At the r2SCAN level, tetragonal ordered Hf0.5Zr0.5GeSb in P4mm shows a unscreened plasma energy of free electrons of 4.52 eV, a least unscreened plasma energy over polarisations of 2.50 eV, a lowest plasmon of 17.53 eV, a sunlight absorbed by an opaque piece of 49 %, a daylight through a 10 nm film of 21 % and a width of hyperbolic range of 0.00 eV.
At the r2SCAN level, tetragonal Al2GaNi3 in P4/mmm shows a unscreened plasma energy of free electrons of 7.00 eV, a least unscreened plasma energy over polarisations of 6.73 eV, a lowest plasmon of 18.07 eV, a sunlight absorbed by an opaque piece of 38 %, a daylight through a 10 nm film of 41 % and a width of hyperbolic range of 0.00 eV.
At the r2SCAN level, tetragonal Au2BaSi2 in I4/mmm shows a unscreened plasma energy of free electrons of 5.56 eV, a least unscreened plasma energy over polarisations of 5.29 eV, a lowest plasmon of 12.82 eV, a sunlight absorbed by an opaque piece of 43 %, a daylight through a 10 nm film of 29 % and a width of hyperbolic range of 0.00 eV.
At the r²SCAN+rVV10 level, Fr2ScTe3 in Cmcm shows a unscreened plasma energy of free electrons of 2.79 eV, a least unscreened plasma energy over polarisations of 0.01 eV, a lowest plasmon of 2.03 eV, an interband onset of 1.72 eV, a width of clear window above plasmon of 0.00 eV and a sunlight absorbed by an opaque piece of 69 %.